Tl3SCl [C2/m] | vdW-DF3-opt2 | unit cell volume: 608.4 Å³ | number of formula units Z: 4
K6ZnCdH10 [I-42m] | DFT (r2SCAN) | unit cell volume: 646.7 Å³ | number of atoms in the cell: 36
ScZrCN [P4/mmm] | DFT (r2SCAN) | unit cell volume: 49.04 Å³ | number of atoms in the cell: 4
InGaN2 [P3m1] | DFT-PBEsol | unit cell volume (16 atoms): 214.4 Å³ | volume per atom: 13.40 Å³